At the HSE06, intrinsic part, bands filled at 300 K level, Hg2 O3 Zn1 in Cmc2₁, no. 36 shows a HSE06 SHC of -6 ħ/e S/cm and a σSH (HSE06, spin ∥ spin current) of 12 ħ/e S/cm.